DFT results

Formula & Space group & Functional & Mean distance from O to its 4 nearest neighbours [Å] & Mean distance from S to its 4 nearest neighbours [Å] \\
\hline
Zn6S5O & Pm & HSE & 2.090 & 2.335 \\